Simulation summary

Ta3NbCo2 (Fmm2)
functional: PBEsol
electronic DOS in a window of about ±0.2 eV centered on the Fermi energy: 0.840 states/eV per atom
shear modulus (VRH average): 81.12 GPa
isotropic Young's modulus in the Voigt–Reuss–Hill (VRH) scheme: 218.2 GPa
Hill-averaged Poisson ratio: 0.345
longitudinal sound speed in the polycrystalline material: 4.972 km/s
polycrystalline shear wave velocity: 2.421 km/s

trigonal Cu3Ni2Pt (P3m1)
functional: r2SCAN
magnetic moment per atom: 0.22 μ_B/atom

orthorhombic lithium metasilicate (Cmc21), on the r2SCAN structure
functional: LC-ωPBE
theoretical band gap Eg: 12.84 eV

tetragonal CaF8Na2Nb (I-4m2)
functional: HSE06
theoretical band gap Eg: 2.11 eV

tetragonal Ir2NiRh9 (P4/mmm)
functional: r2SCAN
elastic modulus c11: 453 GPa
elastic modulus c12: 206 GPa
elastic modulus c13: 206 GPa
elastic modulus c33: 444 GPa
elastic modulus c44: 193 GPa
elastic modulus c66: 196 GPa

tetragonal Al5Co2Ir2Rh (P4/mmm)
functional: HSE06
remark: doubtful; without LO-TO splitting
highest optical phonon frequency at Γ: 438 cm-1

SrZrO3/BaSnO3 on BaSnO3(001)
functional: a dielectric-dependent hybrid with spin–orbit coupling
valence band offset ΔEv (positive if lower in BaSnO3): 0.005 eV
theoretical bandgap of SrZrO3: 5.916 eV
theoretical bandgap of BaSnO3: 3.031 eV

monoclinic Ag2SiTe3 (Cc)
functional: r2SCAN+rVV10
G: 11.9 GPa
tensile modulus: 32.3 GPa
Poisson's ratio: 0.36
D_calc: 5.84 g/cc
inverse volume compressibility: 35.4 GPa
AU: 3.2